[PBE] EuBeSbH (P4/nmm, No. 129): cell volume V (8 atoms) = 144.2 Å³, volume per atom = 18.03 Å³
[r2SCAN] Mg2Ge2As3P (C2): cell volume V = 383.0 Å³, number of formula units Z = 2
[r2SCAN] Zr4BSe3 (R3m, No. 160): cell volume V (hexagonal axes) = 452.4 Å³, number of formula units Z = 3
[r2SCAN] La2Co4Ge3As (Amm2, No. 38): cell volume V (20 atoms) = 344.5 Å³
[optB88-vdW] Zn4O3S (I-42m, No. 121): cell volume V = 224.3 Å³, number of formula units Z = 2, volume per atom = 14.02 Å³
[AM05] LiLa3 (Pm-3m, No. 221): cell volume V (4 atoms) = 128.6 Å³, volume per atom = 32.15 Å³
[SevenNet-l3i5 (machine-learned potential)] barium metatantalate (P4/mmm, No. 123): cell volume V = 130.9 Å³, number of formula units Z = 1, volume per atom = 14.55 Å³
[r2SCAN] TmNiSn (Pnma): cell volume V = 233.5 Å³, number of atoms in the cell = 12, volume per atom = 19.46 Å³
[r2SCAN] SrCoAl4 (Pmma, No. 51): cell volume V (12 atoms) = 226.2 Å³, volume per atom = 18.85 Å³
[r2SCAN] Ac2ThNi4 (P6/mmm): cell volume V = 172.5 Å³, number of formula units Z = 1, volume per atom = 24.65 Å³
[PBE0] scheelite-type ScVO4 (I41/a): cell volume V = 248.9 Å³, number of atoms in the cell = 24, volume per atom = 10.37 Å³
[SevenNet-l3i5+D3(BJ) (machine-learned potential)] LiZnSbO4 (I-4): cell volume V (Z = 2) = 195.7 Å³, volume per atom = 13.98 Å³
[r2SCAN] Li5Nb6O18 (P1): cell volume V = 639.7 Å³, number of atoms in the cell = 58, volume per atom = 11.03 Å³
[r²SCAN+D3(BJ)-ATM] vanadium digermanide (I4/mmm, No. 139): cell volume V = 85.81 Å³, number of formula units Z = 2
[r2SCAN] aluminium sulfide (Imm2, No. 44): cell volume V (10 atoms) = 218.3 Å³
[r2SCAN] In3Al2SbAs4 (Cm, No. 8): cell volume V = 544.5 Å³, number of formula units Z = 2, volume per atom = 27.23 Å³
[r²SCAN+rVV10] PtWCl6 (R-3, No. 148): cell volume V (hexagonal axes) = 3352 Å³, number of atoms in the cell = 144, volume per atom = 23.28 Å³
[PBEsol] K3VTe4 (I-43m, No. 217): cell volume V (16 atoms) = 577.2 Å³, volume per atom = 36.08 Å³
[PBEsol] UWN4 (P4/mmm): cell volume V = 64.36 Å³, number of formula units Z = 1
[PET-MAD-S 1.6 (machine-learned potential)] CdSiCl6 (R-3): cell volume V (hexagonal axes, 24 atoms) = 530.9 Å³
[r2SCAN] Ra3P6O6N8 (P-3, No. 147): cell volume V (23 atoms) = 315.1 Å³, volume per atom = 13.70 Å³
[BEEF-vdW] Pb2ZnO3 (Immm, No. 71): cell volume V (12 atoms) = 196.5 Å³
[PBEsol] Zr2Co2In (P4/mbm, No. 127): cell volume V (10 atoms) = 164.1 Å³
[SOGGA] Ba2IrAl (R3m, No. 160): cell volume V (hexagonal axes, 12 atoms) = 418.2 Å³, volume per atom = 34.85 Å³
[PBE] DyAu6In (Pmmn, No. 59): cell volume V = 313.6 Å³, number of atoms in the cell = 16, volume per atom = 19.60 Å³
[vdW-DF3-opt2] ScZr4TiSi4 (P4/m, No. 83): cell volume V = 180.3 Å³, number of formula units Z = 1
[MACE-MPA-0 (machine-learned potential)] InB6As3Sb4 (R3m, No. 160): cell volume V (hexagonal axes, Z = 3) = 789.4 Å³, volume per atom = 18.80 Å³
[PBEsol] Au2In2Bi (P3m1): cell volume V = 123.7 Å³, number of formula units Z = 1
[Stillinger-Weber (force field)] Cd5SSe2Te2 (R3m): cell volume V (hexagonal axes, 30 atoms) = 883.9 Å³
[r2SCAN] MnAgCu2 (R-3m, No. 166): cell volume V (hexagonal axes, Z = 3) = 166.8 Å³
[r2SCAN] Y2Rh3Ir3B (R3m, No. 160): cell volume V (hexagonal axes) = 411.5 Å³, number of atoms in the cell = 27, volume per atom = 15.24 Å³
[HSEsol] Ag16BiAl15Te8Se24 (P1, No. 1): cell volume V = 1642 Å³, number of atoms in the cell = 64